First-principles data

Within r2SCAN, the (1 0 2) surface of ScSbTe in Pnma (remark: perhaps lowered by a distortion) is found to have a surface formation energy of 0.44 J/m^2.